First-principles data

Crystal, Space group, Method, Remark, Result
CdCu2SiSe2S2, C2, r²SCAN, signs depend on the cell's orientation, electro-optic coefficient r41 0.73 pm/V; electro-optic coefficient r22 0.39 pm/V
Ag2SrSiSe2S2, C2, r²SCAN, signs depend on the cell's orientation, electro-optic coefficient r22 0.74 pm/V; electro-optic coefficient r52 0.40 pm/V
Ti3MgLa2Ca2O12, P1, r²SCAN, signs depend on the cell's orientation, electro-optic coefficient r11 48.9 pm/V; electro-optic coefficient r12 -21.4 pm/V; electro-optic coefficient r22 16.0 pm/V; electro-optic coefficient r62 10.5 pm/V; electro-optic coefficient r31 10.2 pm/V; electro-optic coefficient r42 4.54 pm/V
GaAuTi, F-43m, r²SCAN, signs depend on the cell's orientation, electro-optic coefficient r41 -0.38 pm/V
YHSe, P-6m2, r²SCAN, signs depend on the cell's orientation, electro-optic coefficient r22 1.34 pm/V
C2H2O4Pb, P212121, r2SCAN and r2SCAN+rVV10, signs depend on the cell's orientation, electro-optic coefficient r63 1.26 pm/V; electro-optic coefficient r52 0.43 pm/V; electro-optic coefficient r41 -0.31 pm/V
V2CdCs2O6Cl2, Cm, r²SCAN, signs depend on the cell's orientation, electro-optic coefficient r23 0.97 pm/V; electro-optic coefficient r53 0.52 pm/V; electro-optic coefficient r11 0.38 pm/V; electro-optic coefficient r31 0.28 pm/V
ordered Mg0.5Cd0.5Te, Cm, r2SCAN and r2SCAN+rVV10, signs depend on the cell's orientation, electro-optic coefficient r62 -1.62 pm/V; electro-optic coefficient r33 1.50 pm/V; electro-optic coefficient r51 1.47 pm/V; electro-optic coefficient r13 1.36 pm/V
In2Te2Se, I41md, r2SCAN and r2SCAN+rVV10, signs depend on the cell's orientation, electro-optic coefficient r33 -2.60 pm/V; electro-optic coefficient r13 1.79 pm/V; electro-optic coefficient r51 0.33 pm/V
Rb2O2H2SeCl4, Cmc21, r²SCAN, signs depend on the cell's orientation, electro-optic coefficient r51 5.39 pm/V; electro-optic coefficient r42 3.91 pm/V; electro-optic coefficient r33 -1.10 pm/V; electro-optic coefficient r23 -0.29 pm/V; electro-optic coefficient r13 0.09 pm/V
KLaSi(CN2)4, P21212, r²SCAN, signs depend on the cell's orientation, electro-optic coefficient r41 1.10 pm/V; electro-optic coefficient r52 1.04 pm/V; electro-optic coefficient r63 0.84 pm/V
NaSbP2S6, P21, r²SCAN, signs depend on the cell's orientation, electro-optic coefficient r63 1.83 pm/V; electro-optic coefficient r32 0.91 pm/V
hexagonal K2SiF6, -, r²SCAN, signs depend on the cell's orientation, electro-optic coefficient r13 -0.30 pm/V; electro-optic coefficient r51 -0.21 pm/V; electro-optic coefficient r33 -0.15 pm/V
Zr3O3N2, Cm, r²SCAN, signs depend on the cell's orientation, electro-optic coefficient r42 0.71 pm/V; electro-optic coefficient r51 0.36 pm/V; electro-optic coefficient r13 0.29 pm/V; electro-optic coefficient r33 -0.04 pm/V
W7MoSe16, P-6m2, r2SCAN and r2SCAN+rVV10, signs depend on the cell's orientation, electro-optic coefficient r22 -0.03 pm/V
BN, P-6m2, r2SCAN and r2SCAN+rVV10, signs depend on the cell's orientation, electro-optic coefficient r22 4.08 pm/V
Nb2Ba4TeO12, R3m, r²SCAN, signs depend on the cell's orientation, electro-optic coefficient r51 -8.52 pm/V; electro-optic coefficient r33 -6.39 pm/V; electro-optic coefficient r13 -3.63 pm/V; electro-optic coefficient r22 -3.26 pm/V
ZnBeTe2, Pna21, r2SCAN and r2SCAN+rVV10, signs depend on the cell's orientation, electro-optic coefficient r33 2.24 pm/V; electro-optic coefficient r23 -1.04 pm/V; electro-optic coefficient r42 -0.85 pm/V; electro-optic coefficient r51 -0.83 pm/V; electro-optic coefficient r13 -0.80 pm/V
BaBF5, Pmn21, r²SCAN, signs depend on the cell's orientation, electro-optic coefficient r33 -0.47 pm/V; electro-optic coefficient r51 0.41 pm/V; electro-optic coefficient r13 0.24 pm/V; electro-optic coefficient r23 -0.15 pm/V; electro-optic coefficient r42 0.11 pm/V
MgIn2GeO6, R3, r²SCAN, signs depend on the cell's orientation, electro-optic coefficient r13 -2.30 pm/V; electro-optic coefficient r33 -1.38 pm/V; electro-optic coefficient r11 -0.50 pm/V; electro-optic coefficient r22 -0.38 pm/V; electro-optic coefficient r51 -0.27 pm/V; electro-optic coefficient r41 0.07 pm/V
CaSb2F12, C2, r2SCAN and r2SCAN+rVV10, signs depend on the cell's orientation, electro-optic coefficient r61 -0.67 pm/V; electro-optic coefficient r22 0.59 pm/V; electro-optic coefficient r12 -0.56 pm/V; electro-optic coefficient r41 0.11 pm/V; electro-optic coefficient r52 -0.10 pm/V; electro-optic coefficient r32 -0.07 pm/V
SrBa3N2F2, Cm, r²SCAN, signs depend on the cell's orientation, electro-optic coefficient r31 -4.17 pm/V; electro-optic coefficient r13 -3.62 pm/V; electro-optic coefficient r11 2.34 pm/V; electro-optic coefficient r51 1.86 pm/V
CuMgYP2, P3m1, r²SCAN, signs depend on the cell's orientation, electro-optic coefficient r13 -2.78 pm/V; electro-optic coefficient r51 -0.88 pm/V; electro-optic coefficient r33 -0.37 pm/V; electro-optic coefficient r22 -0.36 pm/V
Bi2Se2S, R3m, r2SCAN and r2SCAN+rVV10, signs depend on the cell's orientation, electro-optic coefficient r33 -3.97 pm/V; electro-optic coefficient r51 -2.00 pm/V; electro-optic coefficient r13 -0.65 pm/V; electro-optic coefficient r22 -0.20 pm/V